| compound | space group | case | functional | cell volume per atom [Å³/atom] |
|---|---|---|---|---|
| tetragonal GeMn3 | - | - | DFT (r2SCAN) | 12.8 |
| Zr2ZnN | C2/m | - | DFT-PBEsol | 15.7 |
| Tl3BSeS2 | P21/m | - | r2SCAN+rVV10 | 25.4 |
| magnesium niobium nitride MgNb2N2 | R-3m, no. 166 | without spin polarization | vdW-DF-cx | 12.2 |